DFT results

With r²SCAN+rVV10, we obtain for Pb₅SrTe₆ in C2/m an E above hull of 11 meV/atom, an atomisation energy per atom of 3.44 eV atom⁻¹, a crystallographic density D_x of 7.52 g/cm^3 and a formation enthalpy with spin-orbit coupling of -0.657 eV atom⁻¹. With r²SCAN+U, we obtain for Cs2UOCl5 in I4mm an E above hull of 27 meV/atom and a crystallographic density D_x of 3.91 g/cm^3. With r²SCAN+U, we obtain for MoZnF₆ in R-3 an E above hull of 0.0 meV/atom and a crystallographic density D_x of 4.35 g/cm^3. Calculations on PuTl₂Se₃ in P2₁/m with r²SCAN+rVV10 yield an E above hull of 23 meV/atom, an atomisation energy per atom of 3.79 eV atom⁻¹, a crystallographic density D_x of 8.19 g/cm^3 and a formation enthalpy with spin-orbit coupling of -1.004 eV atom⁻¹. Calculations on NpMg₂Na₃O₆ in C2/m with r²SCAN yield an E above hull of 42 meV/atom, an atomisation energy per atom of 4.98 eV atom⁻¹, a crystallographic density D_x of 5.29 g/cm^3 and a formation enthalpy with spin-orbit coupling of -2.658 eV atom⁻¹. With r²SCAN, we obtain for GdNa₉Si₄S₁₂ in C2 an E above hull of 0.0 meV/atom, an atomisation energy per atom of 3.95 eV atom⁻¹ and a crystallographic density D_x of 2.56 g/cm^3. With r²SCAN, we obtain for SrBaGe in P4/nmm an E above hull of 35 meV/atom, an atomisation energy per atom of 3.20 eV atom⁻¹ and a crystallographic density D_x of 4.37 g/cm^3. With r²SCAN, we obtain for Pu₃NdNa₄S₈ in R-3m (remark: 4f levels left out) an E above hull of 0.0 meV/atom, a crystallographic density D_x of 5.30 g/cm^3 and a total mag. moment w/o 4f contribution of 15.00 μB per formula unit. Calculations on InPtHfLi in F-43m with r²SCAN yield an E above hull of 0.0 meV/atom, an atomisation energy per atom of 4.83 eV atom⁻¹, a crystallographic density D_x of 12.14 g/cm^3 and a formation enthalpy with spin-orbit coupling of -0.828 eV atom⁻¹. Calculations on silver chromium disulfide in P6₃/mmc with r²SCAN yield an E above hull of 0.0 meV/atom, an atomisation energy per atom of 3.81 eV atom⁻¹ and a crystallographic density D_x of 4.75 g/cm^3. Calculations on C16H14O6 in P-1 with r²SCAN+rVV10 yield an E above hull of 250 meV/atom, an atomisation energy per atom of 5.11 eV atom⁻¹ and a crystallographic density D_x of 1.59 g/cm^3. Calculations on CaGaO₄B in Ccc2 with r²SCAN yield an E above hull of 10 meV/atom, an atomisation energy per atom of 5.92 eV atom⁻¹ and a crystallographic density D_x of 3.26 g/cm^3.